First-principles data

Crystal, Symmetry, Functional, Result, experiment
CrFeLi2O4, No. 2, HSE06 hybrid DFT, sizes of the largest moments within atomic spheres (Fe) 4.02 μB; sizes of the largest moments within atomic spheres (Cr) 2.46 μB; sizes of the largest moments within atomic spheres (O) 0.21 μB, -
MnNiCuO4, No. 74, HSE06 hybrid DFT, sizes of the largest moments within atomic spheres (Mn) 2.71 μB; sizes of the largest moments within atomic spheres (Ni) 1.66 μB; sizes of the largest moments within atomic spheres (Cu) 0.70 μB, -
double perovskite CeNaCs2Cl6, -, HSE06 hybrid DFT, sizes of the largest moments within atomic spheres (Ce) 0.98 μB, -
BaSc(BO3)2, C2/c, HSE06 hybrid DFT, sizes of the largest moments within atomic spheres (O) 0.16 μB, -
iron(III) selenate, No. 14, HSE06 hybrid DFT, sizes of the largest moments within atomic spheres (Fe) 4.08 μB, -
CrAgLi4Cl8, No. 65, HSE06 hybrid DFT, sizes of the largest moments within atomic spheres (Cr) 2.78 μB, -
Bi2FeGaO6, P21/c, HSE06 hybrid DFT, sizes of the largest moments within atomic spheres (Fe) 4.04 μB; sizes of the largest moments within atomic spheres (O) 0.10 μB, -
RbAlVF6, Imma, HSE06 hybrid DFT, sizes of the largest moments within atomic spheres (V) 2.27 μB, -
Ruddlesden-Popper Mn2K3F7, -, HSE06 hybrid DFT, sizes of the largest moments within atomic spheres (Mn) 4.23 μB, -
Ti4SrO8, No. 12, HSE06 hybrid DFT, sizes of the largest moments within atomic spheres (Ti) 0.67 μB, -
Ni4Ag3SrO12, No. 204, HSE06 hybrid DFT, sizes of the largest moments within atomic spheres (Ni) 1.08 μB; sizes of the largest moments within atomic spheres (O) 0.12 μB, -
Ni3LiCl8, No. 12, HSE06 hybrid DFT, sizes of the largest moments within atomic spheres (Ni) 1.66 μB; sizes of the largest moments within atomic spheres (Cl) 0.15 μB, -
MnCuAsO6, No. 163, HSE06 hybrid DFT, sizes of the largest moments within atomic spheres (Mn) 2.54 μB; sizes of the largest moments within atomic spheres (Cu) 1.11 μB; sizes of the largest moments within atomic spheres (O) 0.13 μB, -
AgCeH2Br8, No. 2, HSE06 hybrid DFT, sizes of the largest moments within atomic spheres (Ag) 0.30 μB; sizes of the largest moments within atomic spheres (Br) 0.13 μB, -
KMo2O2(PO4)(P2O7), C2/c, HSE06 hybrid DFT, sizes of the largest moments within atomic spheres (Mo) 0.41 μB, -
MnSrNa2Cl6, No. 146, HSE06 hybrid DFT, sizes of the largest moments within atomic spheres (Mn) 4.52 μB, -
U5Na7Si4O24, No. 2, HSE06 hybrid DFT, sizes of the largest moments within atomic spheres (U) 0.89 μB, -
alpha-copper molybdate, -, HSE06 hybrid DFT, sizes of the largest moments within atomic spheres (Cu) 0.78 μB, -
Ti3Co3Te2O16, No. 8, HSE06 hybrid DFT, sizes of the largest moments within atomic spheres (Co) 2.60 μB, -
InCoAgF6, No. 163, HSE06 hybrid DFT, sizes of the largest moments within atomic spheres (Co) 2.66 μB, -
CuMn2Br5, Cm, HSE06 hybrid DFT, sizes of the largest moments within atomic spheres (Mn) 4.42 μB, -
V4OF11, P-1, HSE06 hybrid DFT, sizes of the largest moments within atomic spheres (V) 1.54 μB; sizes of the largest moments within atomic spheres (O) 0.16 μB, -
NiSn3P4O16, No. 6, HSE06 hybrid DFT, sizes of the largest moments within atomic spheres (Ni) 1.75 μB, -
ScMnCl6, No. 5, HSE06 hybrid DFT, sizes of the largest moments within atomic spheres (Mn) 3.73 μB, -
vanadium(III) bromide, No. 15, HSE06 hybrid DFT, sizes of the largest moments within atomic spheres (V) 1.79 μB, -
cobalt(II) hexafluoroarsenate, No. 2, HSE06 hybrid DFT, sizes of the largest moments within atomic spheres (Co) 2.67 μB, -
FeLaCaO4, No. 107, HSE06 hybrid DFT, sizes of the largest moments within atomic spheres (Fe) 3.89 μB; sizes of the largest moments within atomic spheres (O) 0.12 μB, -
Co3Ag2F8, No. 12, HSE06 hybrid DFT, sizes of the largest moments within atomic spheres (Co) 2.65 μB, -
lanthanum manganite, No. 221, HSE06 hybrid DFT, sizes of the largest moments within atomic spheres (Mn) 3.45 μB, "LaMnO3 (orthorhombic, Pnma): ordered moment 3.7 μB (for Mn, 4.2 K)"
AlAcIO6, No. 149, HSE06 hybrid DFT, sizes of the largest moments within atomic spheres (O) 0.13 μB; sizes of the largest moments within atomic spheres (I) 0.11 μB, -
U2Lu3O10, No. 12, HSE06 hybrid DFT, sizes of the largest moments within atomic spheres (U) 0.83 μB, -
Li4Cu3O6, Cm, HSE06 hybrid DFT, sizes of the largest moments within atomic spheres (Cu) 0.72 μB, -